At the DFT-PBEsol level, antifluorite sodium sulphide (Fm-3m, No. 225) shows a static dielectric constant κ of 6.7. As measured, it has a static permittivity of 5. According to DFT-PBEsol, SiGe5C6 (P31m) (remark: doubtful) has a static dielectric constant κ of 11.3. At the DFT-r2SCAN level, calcium magnesium pyrophosphate (CaMgP2O7) (C2, No. 5) shows a static dielectric constant κ of 8.1. According to DFT-PBE, RbCdF3 (Pm-3m) (-2.25% biaxial strain in the (110) plane, other dimensions held) has a static dielectric constant κ of 13.7. According to DFT-PBE, cubic potassium fluorosilicate (Fm-3m, No. 225) (+3% equibiaxial strain in (001)) has a static dielectric constant κ of 7.5. According to DFT-r2SCAN, rh-indium(III) oxide has a static dielectric constant κ of 12.1. According to DFT-r2SCAN, Li2Dy3O(BO3)3 (P1, No. 1) has a static dielectric constant κ of 12.0. At the revPBE level, calcium fluoride (CaF2) (Fm-3m, No. 225) shows a static dielectric constant κ of 9.9. Measurements on CaF2 (Fm-3m) find a static permittivity of 6.76 (at 0.1 MHz). According to DFT-r2SCAN, Sn3Si2GeO12 (P2, No. 3) (at a pressure of 2.5 GPa) has a static dielectric constant κ of 7.6. At the PBE+D3(BJ) level, zinc-blende AlAs (F-43m) shows a static dielectric constant κ of 11.2. Experiment gives it a static permittivity of 10.06 (zincblende). At the r2SCAN+rVV10 level, Rb2TiOCl4 (P4mm, No. 99) shows a static dielectric constant κ of 5.1. According to DFT-r2SCAN, N-phase sodium niobium oxide has a static dielectric constant κ of 39.6. As measured, NaNbO3 (Pbcm) has a static permittivity of 209 (approximate value). According to DFT-r2SCAN, potassium nitrite (KNO2) (Cm, No. 8) has a static dielectric constant κ of 4.3. In experiments on KNO2 (phase not stated), the static permittivity is 25 (305 K). According to r2SCAN+rVV10, RbBeBr3 (Immm) has a static dielectric constant κ of 5.8. At the DFT-PBEsol level, monoclinic AlGaO3 shows a static dielectric constant κ of 10.1. According to DFT-PBEsol, Na2PdC2 (P-3m1, No. 164) (+2% equibiaxial strain in (0001), other strain components zero) (remark: doubtful) has a static dielectric constant κ of 13.0. At the DFT-PBEsol level, Cs2BrI (P4/mmm) shows a static dielectric constant κ of 8.0. At the DFT-r2SCAN level, sodium hexafluoroplatinate (Na2PtF6) (P321, No. 150) shows a static dielectric constant κ of 4.6. At the DFT-r2SCAN level, Ba2AcNbO6 (P2_1/c, No. 14) shows a static dielectric constant κ of 36.5. At the DFT-r2SCAN level, Zn(IO3)2 (P21) shows a static dielectric constant κ of 8.3. According to DFT-r2SCAN, TaO2(OCN) (P2_1, No. 4) has a static dielectric constant κ of 16.5. At the DFT-PBEsol level, MgCdS2 (P3m1) (-3% uniaxial strain along [11-20], other dimensions held) shows a static dielectric constant κ of 7.7. At the r2SCAN+rVV10 level, NaBaP (P-62m) shows a static dielectric constant κ of 17.5. At the DFT-PBEsol level, AlN (Fm-3m) shows a static dielectric constant κ of 18.1. Experimentally, AlN (P63mc) has a static permittivity of 9 (approximate). According to DFT-PBE, sodium bismuth fluoride (NaBiF4) (R-3m, No. 166) has a static dielectric constant κ of 23.1. At the DFT-r2SCAN level, potassium trifluorostannate(II) (KSnF3) (R3c, No. 161) shows a static dielectric constant κ of 5.7. At the DFT-r2SCAN level, BiRuTe (P2_1/c, No. 14) shows a static dielectric constant κ of 37.3. At the DFT-r2SCAN level, RaSiO3 (Cmc21) shows a static dielectric constant κ of 9.2. According to DFT-PBE, calcium sulphate (CaSO4) (F-43m, No. 216) (+2% strain along [111], no Poisson relaxation) has a static dielectric constant κ of 3.5. Experimentally, unstrained CaSO4 (Cmcm) has a static permittivity of 5.6. At the DFT-r2SCAN level, rhombohedral aluminium fluoride shows a static dielectric constant κ of 4.8. In experiments on it, the static permittivity is 6. At the r2SCAN+rVV10 level, TlAg5CdSe4 (Cm) shows a static dielectric constant κ of 28.4. At the DFT-PBEsol level, wurtzite magnesium telluride (-1.2% equibiaxial strain in (0001)) shows a static dielectric constant κ of 7.8. When unstrained MgTe (β, wurtzite, P63mc) is measured, the static permittivity is 6.1.